Within r²SCAN, harmonic, Li2ScHO2 (P-3m1) (element: H) is found to have a ratio of the frequencies just above and just below the lowest phonon gap in r2SCAN (1 for a gapless spectrum) of 1, a zero-point energy (r2SCAN) of 77.5 meV atom⁻¹, a r2SCAN vibrational entropy at 298 K of 91.8 J/(mol K), a r2SCAN H phonon band center of 791 1/cm, a r²SCAN average force constant of hydrogen of 38 N/m and a one-dimensional root-mean-square displacement of hydrogen at 0 K from r2SCAN of 0.1497 Å.
Within r²SCAN, harmonic, trigonal Sc$_7$B$_8$O$_3$ (P-3m1, no. 164) is found to have a ratio of the frequencies just above and just below the lowest phonon gap in r2SCAN (1 for a gapless spectrum) of 1.02, a zero-point energy (r2SCAN) of 82.6 meV atom⁻¹ and a r2SCAN vibrational entropy at 298 K of 230 J/(mol K).
Within r²SCAN, harmonic, WO3 (I23) is found to have a ratio of the frequencies just above and just below the lowest phonon gap in r2SCAN (1 for a gapless spectrum) of 1.47, a zero-point energy (r2SCAN) of 75.2 meV atom⁻¹ and a r2SCAN vibrational entropy at 298 K of 75.2 J/(mol K). In experiments on WO3 (P21/c), the standard entropy is 75.9 J/(mol K) (298 K).
Within r²SCAN, harmonic, monoclinic AgCuHgSiS$_4$ (Pc, no. 7) is found to have a ratio of the frequencies just above and just below the lowest phonon gap in r2SCAN (1 for a gapless spectrum) of 1.15, a zero-point energy (r2SCAN) of 38.7 meV atom⁻¹ and a r2SCAN vibrational entropy at 298 K of 273.6 J/(mol K).
Ag3PO4 (P-3m1) was studied in r²SCAN, harmonic, where its ratio of the frequencies just above and just below the lowest phonon gap in r2SCAN (1 for a gapless spectrum) equals 1.05, its zero-point energy (r2SCAN) equals 63.8 meV atom⁻¹ and its r2SCAN vibrational entropy at 298 K equals 230.4 J/(mol K). In the lab, Ag3PO4 (cubic, P-43n) shows a standard entropy of 258 J/(mol K) (298 K).
Within r²SCAN, harmonic, CuCr2S4 (Fd-3m) is found to have a ratio of the frequencies just above and just below the lowest phonon gap in r2SCAN (1 for a gapless spectrum) of 1.1, a zero-point energy (r2SCAN) of 44.0 meV atom⁻¹ and a r2SCAN vibrational entropy at 298 K of 177.1 J/(mol K).
NaB3N (P-3m1) was studied in r²SCAN, harmonic, where its ratio of the frequencies just above and just below the lowest phonon gap in r2SCAN (1 for a gapless spectrum) equals 1.16, its zero-point energy (r2SCAN) equals 113.9 meV atom⁻¹ and its r2SCAN vibrational entropy at 298 K equals 52.0 J/(mol K).
Within r²SCAN, harmonic, α-MnAs (P63/mmc) is found to have a ratio of the frequencies just above and just below the lowest phonon gap in r2SCAN (1 for a gapless spectrum) of 1, a zero-point energy (r2SCAN) of 30.2 meV atom⁻¹ and a r2SCAN vibrational entropy at 298 K of 66.8 J/(mol K). When it is measured, the standard entropy is 60 J/(mol K) (kaneite, single crystal, 298.15 K).